formula, space group, functional, result
AgNiCoO4, Pbcm, r2SCAN, unit-cell volume (28 atoms) 330.1 Å³
villiaumite (NaF), -, "r²SCAN, at 300 K with vibrations", unit-cell volume 100.3 Å³; number of formula units Z 4
Lu4SiS3, I4/mmm, PBEsol, unit-cell volume 314.2 Å³; number of atoms in the cell 16
24R-SiC, R3m, Tersoff (force field), "unit-cell volume (hexagonal axes, 48 atoms) 497.1 Å³"
Rh3Ni2Cu, P3m1, PBEsol, unit-cell volume (6 atoms) 74.29 Å³
Ba10Y5Cu15O32, P-1, r²SCAN+U, unit-cell volume (62 atoms) 883.5 Å³
ZrBe16Ge7Si8P32, I-4, r²SCANh, unit-cell volume (128 atoms) 2199 Å³
thortveitite-type Sc2Si2O7, -, rigid-ion Morse (force field), unit-cell volume 256.5 Å³; number of formula units Z 2